PBE run on Pt in Fm-3m finished: cell volume V = 62.21 Å³, number of atoms in the cell = 4
PBEsol run on Cu2I4BrCl in #6 finished: cell volume V = 239.6 Å³, number of atoms in the cell = 8
PBEsol run on Sr2Y3ScO8 in #31 finished: cell volume V = 384.2 Å³, number of atoms in the cell = 28, volume per atom = 13.72 Å³
PBEsol run on ZrTiMo2C4 in C2/m finished: cell volume V = 170.4 Å³, number of atoms in the cell = 16
r2SCAN+rVV10 run on Rb3Pa2USe6 in #12 finished: cell volume V (Z = 2) = 734.9 Å³, volume per atom = 30.62 Å³
r2SCAN run on Ni4GeSi3 in Pm finished: cell volume V = 98.00 Å³, number of formula units Z = 1, volume per atom = 12.25 Å³
vdW-DF2 run on phenakite-type Li2BeF4 finished: cell volume V (hexagonal axes, Z = 18) = 1414 Å³, volume per atom = 11.22 Å³
HSE06 run on V2IrCu in #123 finished: cell volume V = 52.63 Å³, number of formula units Z = 1
Hartree-Fock+SOC run on GaAlB2As4 in Amm2 finished: cell volume V = 299.4 Å³, number of formula units Z = 2
r2SCAN run on SnPoF6 in Fm-3m finished: cell volume V (32 atoms) = 738.6 Å³
GFN1-xTB (tight binding) run on body-centered cubic Ti finished: cell volume V = 35.46 Å³, number of atoms in the cell = 2
r2SCAN run on LiPd7 in #225 finished: cell volume V (Z = 4) = 466.6 Å³
r2SCAN run on ordered Sc0.5In0.5N in #166 finished: cell volume V (hexagonal axes, 24 atoms) = 287.9 Å³
PBEsol run on Pb2SnS2Se in P3m1 finished: cell volume V (6 atoms) = 155.1 Å³, volume per atom = 25.85 Å³
PBEsol run on C14 TiCr2 in #194 finished: cell volume V = 155.9 Å³, number of formula units Z = 4
GFN1-xTB (tight binding) run on Mo3ReS8 in #44 (remark: doubtful: it relaxed to a cell whose proportions differ from the given one's by over 8%) finished: cell volume V = 425.7 Å³, number of atoms in the cell = 24